{"formula": "NiMoO4·H2O", "sg": "C2/c", "xc": "r²SCAN+U", "unit cell volume (Z = 4) [Å³]": 415.4, "volume per atom [Å³]": 11.54}
{"formula": "HfSnS4", "sg": "P3m1", "xc": "HSE06+D3", "cell volume [Å³]": 139.0, "number of formula units Z": 1}
{"formula": "Mg2Hf2AsP3", "sg": "Pm", "xc": "DFT-PBEsol", "cell volume [Å³]": 149.5, "number of formula units Z": 1}
{"formula": "KAsF6", "sg": "C2/m", "xc": "DFT (r2SCAN)", "unit cell volume (16 atoms) [Å³]": 240.1}